DFT results

* SiGe (No. 38), neutral Ge vacancy (V$_{\mathrm{Ge}}$) (next to 1 Ge and 3 Si), 32-atom simulation cell, +1.5% equibiaxial strain parallel to (10-10): r²SCAN (remark: doubtful: the cell, or its vacuum, may be too small for this result) calculated widest gap near the Fermi level 0.586 eV, calculated gap between filled and empty levels 0.586 eV; vs lab value: Si0.5Ge0.5 (alloy, amorphous): optical gap = 1.45 eV (film, hydrogenated a-Si,Ge:H, about 50 at.% Ge, glow discharge, Tauc plot)
* NaHf$_{2}$N$_{3}$ (No. 164), Ag-for-Na substitution (Ag$_{\mathrm{Na}}$), 1-in-4 replacement: HSE calculated widest gap near the Fermi level 2.681 eV, calculated gap between filled and empty levels 2.681 eV